At the PBEsol+DMFT level, tetragonal TaV2N3 in P4/mmm (lattice fixed to that of TaNb2N3) shows an electronic specific heat coefficient of 24.426 mJ/(mol K²).
According to PBEsol+DMFT, BaVNiP2 in I-4m2 (+2% biaxial strain in the (001) plane, other dimensions held) has an electronic specific heat coefficient of 27.820 mJ/(mol K²).
According to PBEsol+DMFT, tetragonal YTiCu in P4/nmm has an electronic specific heat coefficient of 5.919 mJ/(mol K²).
At the PBEsol+DMFT level, Heusler TiFe2Sn in Fm-3m shows an electronic specific heat coefficient of 1.284 mJ/(mol K²).
According to PBEsol+DMFT, B2 cobalt monosilicide (CoSi) (-3% equibiaxial strain in (001)) (remark: doubtful: differences from other cells or methods may come from unequal k-meshes, smearings or other settings) has an electronic specific heat coefficient of 9.686 mJ/(mol K²). When unstrained CoSi (P213) is measured, the Sommerfeld coefficient is 1.3 mJ/(mol K²).
According to PBEsol+DMFT, trigonal VPtSSe3 in P3m1 (lattice fixed to that of TaPtSSe3) has an electronic specific heat coefficient of 44.388 mJ/(mol K²).
At the PBEsol+DMFT level, A15 Nb3Bi shows an electronic specific heat coefficient of 3.392 mJ/(mol K²).
At the PBEsol+DMFT level, tetragonal Ca2Ti2As2OCl2 in I4/mmm (+1.5% equibiaxial strain in (001)) shows an electronic specific heat coefficient of 18.045 mJ/(mol K²).
According to PBEsol+DMFT, LiSc2Ni in P4/mmm has an electronic specific heat coefficient of 9.036 mJ/(mol K²).
According to PBEsol+DMFT, Ti3PbO in Cmcm (on the lattice of Zr3PbO) has an electronic specific heat coefficient of 24.445 mJ/(mol K²).
At the PBEsol+DMFT level, Ru2CuAl6 in C2/m (Immm order) shows an electronic specific heat coefficient of 11.745 mJ/(mol K²).
At the PBEsol+DMFT level, tetragonal MgCoGa in P4/nmm shows an electronic specific heat coefficient of 2.766 mJ/(mol K²).
According to PBEsol+DMFT, ZrMoSe3Te in P3m1 (at 2 GPa) has an electronic specific heat coefficient of 5.178 mJ/(mol K²).
At the PBEsol+DMFT level, IrCo8 in I4/mmm (at 8 GPa) shows an electronic specific heat coefficient of 75.105 mJ/(mol K²).
According to PBEsol+DMFT, rhombohedral VSi3C4 in R3m has an electronic specific heat coefficient of 13.392 mJ/(mol K²).
At the PBEsol+DMFT level, tetragonal neodymium cuprate (Nd2CuO4) in I4/mmm shows an electronic specific heat coefficient of 3.010 mJ/(mol K²).